DFT results

Cu2WO4 [P2/c] was studied in r2SCAN+rVV10, where its magnetic moment per formula unit equals 0.00 μB.
FeIr7 [Fm-3m] was studied in MS0 (remark: not the ground state), where its magnetic moment per formula unit equals 4.00 μB.
Within r2SCAN meta-GGA, Na2BeTiS4 [I-4] is found to have a magnetic moment per formula unit of 0.00 μB.
Within vdW-DF-C09, MnFe3Pt [I4mm] (remark: another spin order may be lower) is found to have a magnetic moment per formula unit of 10.57 μB.
Within r2SCAN meta-GGA, Ni3CuAl5 [R3m] is found to have a magnetic moment per formula unit of 0.00 μB.
Within r2SCAN meta-GGA, SrNb3O6 [P63/mcm] is found to have a magnetic moment per formula unit of 0.00 μB.
Within r2SCAN meta-GGA, FeBiBr [Pmn21] (remark: another spin order may be lower) is found to have a magnetic moment per formula unit of 2.35 μB.
CsSH [P4mm] was studied in r2SCAN meta-GGA, where its magnetic moment per formula unit equals 0.00 μB.
perovskite RbMnF3 [Pm-3m] was studied in DFT (PBEsol) (remark: not the ground state), where its magnetic moment per formula unit equals 5.0 μB.
Within r2SCAN meta-GGA, BaLaScO4 [Cmcm] is found to have a magnetic moment per formula unit of 0.00 μB.
BN [P-6m2] was studied in r2SCAN+rVV10, where its magnetic moment per formula unit equals 0.00 μB.
Within DFT (PBEsol), ZrCo2P2 [Fmmm] (remark: doubtful: it relaxed to a cell whose proportions differ from the given one's by over 8%; another spin order may be lower) is found to have a magnetic moment per formula unit of 0.99 μB.
FePO4 [P2] was studied in r2SCAN meta-GGA, where its magnetic moment per formula unit equals 0.00 μB.
LiFeVO4 [Cmcm] was studied in DFT-LDA (remark: other calculations of this phase find no net moment), where its magnetic moment per formula unit equals 4.00 μB.
Sc2TiInO6 [R3] was studied in DFT-LDA (remark: doubtful: the smearing may have much effect on the result; another spin order may be lower), where its magnetic moment per formula unit equals 0.77 μB.
Within rVV10, Sc3VO4Br4 [Fmm2] (remark: another spin order may be lower) is found to have a magnetic moment per formula unit of 2.00 μB.
La2InGa2 [Cmmm] was studied in r2SCAN meta-GGA, where its magnetic moment per formula unit equals 0.00 μB.
Within r2SCAN meta-GGA, GaAl3S6 [P1] is found to have a magnetic moment per formula unit of 0.00 μB.
rock-salt VN [Fm-3m] was studied in RPBE (remark: in its own antiferromagnetic order), where its magnetic moment per formula unit equals 0.00 μB.
Zr3Fe [Cmcm] was studied in DFT (PBE), where its magnetic moment per formula unit equals 0.00 μB.
KGdRu3GeSi2 [P4/nmm] was studied in r2SCAN meta-GGA (remark: the magnetic order is undecided), where its magnetic moment per formula unit equals 7.13 μB.
Within r2SCAN meta-GGA, HfFe4As2 [P42/mnm] is found to have a magnetic moment per formula unit of 9.65 μB.
Ce3Si4 [Immm] was studied in r2SCAN meta-GGA (remark: the magnetic order is undecided), where its magnetic moment per formula unit equals 1.88 μB.
Within DFT-LDA, PdCoGe [P4/nmm] (remark: other calculations of this phase find no net moment) is found to have a magnetic moment per formula unit of 0.53 μB.
ZnFeF5 [P21/c] was studied in r2SCAN+U, where its magnetic moment per formula unit equals 0.00 μB.
Cr2PtCu [P4/mmm] was studied in EV93, where its magnetic moment per formula unit equals 0.00 μB.
PbVO2H [P4/mmm] was studied in rSCAN, where its magnetic moment per formula unit equals 0.00 μB.
TlAg6Cu6Al11S24 [C2] was studied in r2SCANh, where its magnetic moment per formula unit equals 0.00 μB.
Within r2SCAN meta-GGA, AgMgInSe3 [Cm] is found to have a magnetic moment per formula unit of 0.00 μB.
MnFeNi4Pt2 [I4/mmm] was studied in DFT (PBEsol) (remark: another spin order may be lower), where its magnetic moment per formula unit equals 9.71 μB.
Within DFT (PBE), MoReTe4 [P-6m2] (remark: another spin order may be lower) is found to have a magnetic moment per formula unit of 0.53 μB.
Ni5Pt3 [Cmmm] was studied in r2SCAN meta-GGA, where its magnetic moment per formula unit equals 5.46 μB.